Simulation summary

## InIrO₄ (No. 109)
r²SCAN results
modulus of the Ir atomic spin moment with SO coupling: 0.53 μ_B

## Sr2In2O5 (C2/m), (010) surface, ending in Sr2In2O5 over Sr2In2O5
r²SCAN results
displacement of surface strontium atoms away from the middle of the slab: -0.03 Å
displacement of surface indium atoms away from the middle of the slab: -0.08 Å